With DFT (r2SCAN), we obtain for trigonal ZnAg2La6 (space group #164) a ħω_p (intraband, unscreened) of 3.09 eV, a minimum Drude plasma frequency over polarization directions of 2.86 eV, a lowest plasmon energy of 10.56 eV, a quasi-static Q_LSPR (−ε1/ε2) at 633 nm of 0.51, an αs (opaque sample) of 34 % and a T_vis of a 10 nm film of 24 %.
With DFT (r2SCAN), we obtain for hexagonal NiZrP (space group #194) a ħω_p (intraband, unscreened) of 4.20 eV, a minimum Drude plasma frequency over polarization directions of 3.93 eV, a lowest plasmon energy of 17.65 eV, an αs (opaque sample) of 52 %, a T_vis of a 10 nm film of 31 % and a spectral width of the indefinite-permittivity range of 0.00 eV.
Calculations on orthorhombic SnHfPd2 (space group #59) with DFT (r2SCAN) yield a ħω_p (intraband, unscreened) of 2.93 eV, a minimum Drude plasma frequency over polarization directions of 2.57 eV, a lowest plasmon energy of 13.30 eV, an αs (opaque sample) of 49 %, a T_vis of a 10 nm film of 26 % and a spectral width of the indefinite-permittivity range of 0.00 eV.
With DFT (r2SCAN), we obtain for rhombohedral Ir9Y2Sr (space group #166) a ħω_p (intraband, unscreened) of 3.10 eV, a lowest plasmon energy of 14.29 eV, a quasi-static Q_LSPR (−ε1/ε2) at 633 nm of 0.30, an αs (opaque sample) of 35 %, a T_vis of a 10 nm film of 15 % and a spectral width of the indefinite-permittivity range of 0.00 eV.
Calculations on orthorhombic V3Nb3Sb2 (space group #25) with DFT (r2SCAN) yield a ħω_p (intraband, unscreened) of 2.16 eV, a lowest plasmon energy of 20.17 eV, an αs (opaque sample) of 39 %, a T_vis of a 10 nm film of 15 %, a spectral width of the indefinite-permittivity range of 0.00 eV and an interband ε2 averaged over 800–2500 nm of 50.
With DFT (r2SCAN), we obtain for NiIrCuGa (space group Pmmm) a ħω_p (intraband, unscreened) of 5.30 eV, a minimum Drude plasma frequency over polarization directions of 5.07 eV, a lowest plasmon energy of 18.14 eV, a quasi-static Q_LSPR (−ε1/ε2) at 633 nm of 0.26, an αs (opaque sample) of 36 % and a T_vis of a 10 nm film of 24 %.
Calculations on monoclinic Al2AuPd3 (space group #11) with DFT (r2SCAN) yield a ħω_p (intraband, unscreened) of 4.45 eV, a minimum Drude plasma frequency over polarization directions of 3.71 eV, a lowest plasmon energy of 15.33 eV, a quasi-static Q_LSPR (−ε1/ε2) at 633 nm of 0.74, an αs (opaque sample) of 35 % and a T_vis of a 10 nm film of 33 %.
With DFT (r2SCAN), we obtain for rhombohedral NiAgSe2 (space group #166) a ħω_p (intraband, unscreened) of 4.37 eV, a minimum Drude plasma frequency over polarization directions of 3.97 eV, a lowest plasmon energy of 17.72 eV, a quasi-static Q_LSPR (−ε1/ε2) at 633 nm of 0.26, an αs (opaque sample) of 45 % and a T_vis of a 10 nm film of 36 %.